First-principles data

Tl3Hf2O4F3 [I4/mmm] / r2SCAN meta-GGA / volume of the conventional unit cell 400.1 Å³ / number of formula units Z 2
Ca₂Co₂Si [Immm] / r2SCAN meta-GGA / conventional cell volume 186.4 Å³ / number of atoms in the cell 10
K3AcNb2O8 [P-3m1] / r2SCAN meta-GGA / unit cell volume (Z = 1) 273.8 Å³
Ti₆SiGe₅ [C2] / GAM / conventional cell volume (Z = 2) 366.2 Å³ / volume per atom 15.26 Å³
HfZrGe2O8 [P422] / r²SCAN+rVV10 / cell volume (12 atoms) 122.0 Å³
La2Pd2Au3 [C2/m] / r2SCAN meta-GGA / volume of the unit cell (14 atoms) 303.7 Å³ / volume per atom 21.70 Å³
Zn₂STe [I-42d] / r2SCAN meta-GGA / conventional cell volume 378.9 Å³ / number of formula units Z 4
SnSi3O8 [C2] / DFT (PBEsol) / unit cell volume 368.8 Å³ / number of formula units Z 2
LiCuAl2Te4 [I-42m] / optB86b-vdW / unit cell volume 454.7 Å³ / number of formula units Z 2
ZnFeCr₄S₈ [F-43m] / DFT (PBEsol) (remark: not the ground state) / cell volume V (Z = 4) 955.9 Å³ / volume per atom 17.07 Å³
Ti₃PdC₂ [P6₃/mmc] / r2SCAN meta-GGA / volume of the conventional unit cell (Z = 2) 145.9 Å³ / volume per atom 12.16 Å³
Mn₄CoBi₄ [C2/m] / r2SCAN meta-GGA / cell volume (Z = 2) 394.7 Å³
4H-ZnS / DFT (PBEsol) / unit cell volume 153.3 Å³ / number of formula units Z 4
zinc-blende CdSe [F-43m] / PET-MAD-S 1.6+D3(BJ) (machine-learned potential) / cell volume V (8 atoms) 226.9 Å³ / volume per atom 28.37 Å³
CoF₂ [P4₂/mnm] / CHGNet 0.3.0 (machine-learned potential) / volume of the unit cell (Z = 2) 72.59 Å³
Sc₂Ni₂Zn [Immm] / MACE-MPA-0 (machine-learned potential) / unit cell volume 161.1 Å³ / number of formula units Z 2
Zr₂PdZn₃In₂ [P-4m2] / DFT (PBEsol) / unit-cell volume 140.2 Å³ / number of atoms in the cell 8
Sc₃Sb₂Se [Immm] / HSE06 hybrid DFT / cell volume V (12 atoms) 282.5 Å³
Be₂Zn₂TeS₃ [Pm] / SevenNet-l3i5+D3(BJ) (machine-learned potential) / unit cell volume 148.7 Å³ / number of formula units Z 1 / volume per atom 18.58 Å³
Bi₂Te₃ [C2/m] / rev-vdW-DF2 / volume of the unit cell (Z = 4) 681.6 Å³
AlMoBr₇ [Pc] / r²SCAN+U+rVV10 / unit-cell volume 603.4 Å³ / number of atoms in the cell 18
CaBr2 [P-3m1] / PBE+D3(BJ) / unit cell volume (3 atoms) 96.00 Å³
Cd₃Ga₃Te₂SeI₃ [P31m] / optB88-vdW / unit cell volume (12 atoms) 398.1 Å³
Hg₂Se [R-3m] / r²SCAN+rVV10 / volume of the unit cell (hexagonal axes) 248.4 Å³ / number of atoms in the cell 9